Formula	Space group	System	Theory	Result
monoclinic Co₃Au₃Sn₂	Pm	uniaxial strain ∥ [010]: +2%, transverse dimensions constant	PBEsol	net moment 0.00 μB/atom
α-Si3N4	P31c	-	r²SCAN	specific heat at 300 K 0.655 J/(g K)
trigonal Bi₂Ge₂Se₅	P3̄m1	start: HSE06	G₀W₀@HSE06 with spin-orbit coupling	margin of the class by G0W0 0.42 eV; inversion energy by G0W0 (negative if inverted) 0.42 eV
tetragonal Ca₂Pd₄SnSb₃	P4̄m2	-	r²SCAN	width of hyperbolic range 0.00 eV; mean interband ε2 from 800 to 2500 nm 29
orthorhombic Li₂Pd₂H₃	Cmmm	-	PBEsol with the coupling to phonons	Sommerfeld coefficient γ 3.29 mJ/(mol K²)
tetragonal Ta₃Nb₄	I4/mmm	-	r²SCAN	states at the Fermi level per eV per atom of its element (Ta 5d) 1.07; states at the Fermi level per eV per atom of its element (Nb 4d) 1.15
trigonal Ca₃SeS₂	P3̄m1	temperature: 600 K	r²SCAN	lattice thermal conductivity within one 100 nm grain (a) 4.0 W/(m K); lattice thermal conductivity within one 100 nm grain (b) 4.0 W/(m K); lattice thermal conductivity within one 100 nm grain (c) 3.1 W/(m K)
(100) orthorhombic Y₃Co surface	Pnma	terminated by 2 Y over Co	r²SCAN	outer atoms move out from slab middle (Y) -0.25 Å